Q: What does r2SCAN+SOC give for HfMnAu$_{4}$ (C2/m, monoclinic)?
A: The magnetic anisotropy constant is 0.17 MJ/m³, the magnetic anisotropy energy is 0.11 meV per magnetic atom, the magnetic anisotropy field is 0.89 T, the magnetic hardness parameter is 0.95, the bound on the energy product is 47 kJ/m³ and the spin magnetisation is 0.49 T.

Q: What does r2SCAN give for MgAg$_{2}$Ga$_{5}$ (Pbam, orthorhombic)?
A: The mean Bader charge (Mg) is 1.58 e, the mean Bader charge (Ag) is -0.45 e and the mean Bader charge (Ga) is -0.14 e.

Q: What does r2SCAN+rVV10 give for C24H30Dy2O18P6 (P-1)?
A: The elastic constant (C11) is 28.9 GPa, the elastic constant (C12) is 13.0 GPa, the elastic constant (C13) is 9.0 GPa, the elastic constant (C22) is 30.6 GPa, the elastic constant (C23) is 13.9 GPa and the elastic constant (C33) is 48.3 GPa.

Task: estimate the r2SCAN result for CrSb2 (Pnnm).
Answer: colour CIELAB (L*) 78, colour CIELAB (a*) 2, colour CIELAB (b*) -1 and colour CIELAB (C*) 2

Q: What does r2SCAN+rVV10 give for CeNCl (R$\bar{3}$m, rhombohedral)?
A: The energy above hull is 61 meV/atom, the cohesive energy is 5.64 eV/atom and the density is 5.13 g/cm³.

Q: What does r2SCAN+U give for K$_{4}$AgNp$_{3}$O$_{12}$ (Im$\bar{3}$m, cubic)?
A: The states at the Fermi level per eV per atom of its element (Ag 4d) is 1.03, the states at the Fermi level per eV per atom of its element (Np 6d) is 0.007, the states at the Fermi level per eV per atom of its element (Np 5f) is 0.25 and the states at the Fermi level per eV per atom of its element (O 2p) is 0.12.

Task: estimate the r2SCAN result for Cu4Au3Al4 (I4/mmm).
Answer: bulk modulus 146 GPa

Task: estimate the HSE06 result for InAl$_{3}$PSb$_{3}$ (R3m, rhombohedral) (ε = -3% along [11$\bar{2}$0], all other strain components zero).
Answer: computed band gap 0.98 eV